Simulation summary

tetragonal MgAgZn2 in I4/mmm by PET-MAD-S 1.6 (machine-learned potential) -> ΔHf -0.10 eV atom⁻¹
monoclinic Ga2Hf2O7 in C2/m by r2SCAN+rVV10 -> conduction-band effective mass 0.43 m₀